Computed values

Crystal & Space group & Theory & Result \\
\hline
Co$_{8}$Rh$_{3}$ & C2/m, No. 12 & PBEsol & conventional cell volume 251.1 Å³; number of atoms in the cell 22; volume per atom 11.41 Å³ \\
BaCeI$_{6}$ & P$\bar{3}$1c, No. 163 & r2SCAN+rVV10 & conventional cell volume (16 atoms) 759.0 Å³; volume per atom 47.44 Å³ \\
In2GaAlSb4 & Amm2 & r2SCAN+D3(BJ)-ATM & conventional cell volume 506.3 Å³; number of atoms in the cell 16 \\
KNiF$_{4}$ & Cmcm, No. 63 & r2SCAN+U & conventional cell volume 319.0 Å³; number of formula units Z 4; volume per atom 13.29 Å³ \\
C$_{4}$H$_{12}$F$_{6}$N$_{10}$Si & P$\bar{1}$, No. 2 & r2SCAN+rVV10 & conventional cell volume 285.8 Å³; number of atoms in the cell 33; volume per atom 8.660 Å³ \\
Cu$_{7}$Sn$_{3}$ & C2/m, No. 12 & PBEsol & conventional cell volume 292.7 Å³; number of formula units Z 2 \\
InB$_{3}$O$_{6}$ & C2, No. 5 & r2SCANh & conventional cell volume 238.4 Å³; number of atoms in the cell 20 \\
Heusler TaNi$_{2}$Ga & - & PET-OMAD-S (machine-learned potential) & conventional cell volume (Z = 4) 205.9 Å³ \\